Compound  Symmetry  System  Functional  FWHM of the defect emission band at 300 K [eV]  Defect Huang-Rhys factor S
ordered Mg₀.₇₅Hg₀.₂₅Te  P4̄3m  Li(Mg)  the study of a defect (r2SCAN+rVV10, along one configuration coordinate)  0.38  20.9